With r2SCAN, we obtain for RuAs (space group Pnma) a highest spin moment in any atom-centred sphere of 0.32 μB and a ΔE (lowest non-altermagnetic order minus lowest altermagnetic order) of -9.7 meV per magnetic atom.
With HSE06 + SOC, we obtain for electrons in Sr3P4 (space group Fdd2) a maximum power factor per unit relaxation time (PF/τ) at 300 K of 14 ×10¹⁰ W/(m K² s), a maximum power factor per unit relaxation time (PF/τ) at 600 K of 30 ×10¹⁰ W/(m K² s) and a maximum power factor per unit relaxation time (PF/τ) at 900 K of 41 ×10¹⁰ W/(m K² s).
Calculations on ordered Cs1.5Na0.5Mo0.5W0.5O4 (space group P3m1) (+1% biaxial strain parallel to (0001)) with PBEsol (remark: without LO-TO splitting) yield a top zone-centre optical mode of 924 cm-1.
With r2SCAN + SOC, we obtain for CdThBr6 (space group R-3) a valence-band spin splitting of 0.00 meV, a valence-band spin-splitting strength α_v of 0.00 eV Å, a conduction-band spin splitting of 0.00 meV and a k-linear conduction-band spin-splitting coefficient of 0.00 eV Å.